Computed values

ZrCrB$_4$ [Pbam] / r2SCAN / energy above hull 0.0 meV/atom / cohesive energy 6.38 eV/atom / states at Fermi level 0.30 per eV per atom / unenhanced Sommerfeld coefficient 4.26 mJ/(mol K²) / density 5.70 g/cm³
Rb$_2$CdUTe$_4$ [P2/m] / r2SCAN+rVV10 / energy above hull 48 meV/atom / cohesive energy 3.37 eV/atom / states at Fermi level 0.28 per eV per atom / unenhanced Sommerfeld coefficient 5.28 mJ/(mol K²) / density 5.83 g/cm³ / formation energy with spin-orbit coupling -0.995 eV/atom
LuNi$_4$Cd [F$\bar{4}$3m] / r2SCAN / energy above hull 0.0 meV/atom / cohesive energy 4.34 eV/atom / states at Fermi level 0.67 per eV per atom / unenhanced Sommerfeld coefficient 9.42 mJ/(mol K²) / density 10.55 g/cm³
WPd$_5$Au$_4$ [P4/mmm] / r2SCAN / energy above hull 22 meV/atom / cohesive energy 4.29 eV/atom / states at Fermi level 0.48 per eV per atom / unenhanced Sommerfeld coefficient 11.4 mJ/(mol K²) / density 15.67 g/cm³ / formation energy with spin-orbit coupling -0.083 eV/atom
Ca$_3$RuBr$_3$ [P2$_1$/m] / r2SCAN+rVV10 / energy above hull 33 meV/atom / cohesive energy 3.98 eV/atom / states at Fermi level 0.24 per eV per atom / unenhanced Sommerfeld coefficient 3.92 mJ/(mol K²) / density 3.65 g/cm³
TiIrAl$_3$ [Pm$\bar{3}$m] / r2SCAN / energy above hull 82 meV/atom / cohesive energy 5.22 eV/atom / states at Fermi level 0.51 per eV per atom / unenhanced Sommerfeld coefficient 6.00 mJ/(mol K²) / density 6.94 g/cm³ / formation energy with spin-orbit coupling -0.700 eV/atom
Sc$_3$HfPt$_4$ [Pmmm] / r2SCAN / energy above hull 58 meV/atom / cohesive energy 6.38 eV/atom / states at Fermi level 0.61 per eV per atom / unenhanced Sommerfeld coefficient 11.52 mJ/(mol K²) / density 12.65 g/cm³ / formation energy with spin-orbit coupling -1.217 eV/atom
Ca$_5$In$_2$Sn [I4/mcm] / r2SCAN / energy above hull 55 meV/atom / cohesive energy 2.86 eV/atom / states at Fermi level 0.64 per eV per atom / unenhanced Sommerfeld coefficient 12.08 mJ/(mol K²) / density 3.51 g/cm³ / formation energy with spin-orbit coupling -0.558 eV/atom
Mg$_3$Cu$_7$Si$_4$ [C2/m] / r2SCAN / energy above hull 79 meV/atom / cohesive energy 3.75 eV/atom / states at Fermi level 0.26 per eV per atom / unenhanced Sommerfeld coefficient 8.5 mJ/(mol K²) / density 5.27 g/cm³
Ca$_3$Pd$_9$AuB$_2$ [P$\bar{3}$m1] / r2SCAN / energy above hull 94 meV/atom / cohesive energy 4.48 eV/atom / states at Fermi level 0.27 per eV per atom / unenhanced Sommerfeld coefficient 9.6 mJ/(mol K²) / density 8.16 g/cm³ / formation energy with spin-orbit coupling -0.550 eV/atom
NbVB$_2$ [Amm2] / r2SCAN / energy above hull 51 meV/atom / cohesive energy 6.70 eV/atom / states at Fermi level 0.27 per eV per atom / unenhanced Sommerfeld coefficient 2.56 mJ/(mol K²) / density 6.69 g/cm³
Pt6In2B [Fm-3m] / r2SCAN / energy above hull 0.0 meV/atom / cohesive energy 5.47 eV/atom / states at Fermi level 0.50 per eV per atom / unenhanced Sommerfeld coefficient 10.53 mJ/(mol K²) / density 16.83 g/cm³ / formation energy with spin-orbit coupling -0.423 eV/atom